Computed values

SevenNet-0 (machine-learned potential) run on O5 Ta2 (Pbam, no. 55) finished: unit cell volume (Z = 2) = 259.8 Å³